DFT results

W₄Mn₃Cr₅Ge₂Si₂ in Fmm2; MACE-MPA-0 (machine-learned potential); cell volume V (Z = 4): 829.8 Å³
molybdenum iron aluminum carbide (Mo₃FeAl₂C₂) in Cm; r2SCAN (remark: doubtful: a missing or small moment may come from starting with too little spin, or none); unit cell volume: 200.9 Å³; number of formula units Z: 2; volume per atom: 12.55 Å³